Calculated properties

r²SCANh run on O₈Pt₃Sn (P2₁/c, #14) finished: net magnetization = 0.0 μB/atom
r²SCAN+U run on B₂MnNi₅O₁₀ (Pmc2₁, #26) finished: net magnetization = 0.3 μB/atom